Simulation summary

formula	symmetry	method	formation energy [eV/atom]
ClEu2O2	P-3m1	r2SCAN meta-GGA	-3.18